DFT results

formula	symmetry	method	unit cell volume (8 atoms) [Å³]
Al4As3Bi	P-43m	MACE-MPA-0 (machine-learned potential)	203.1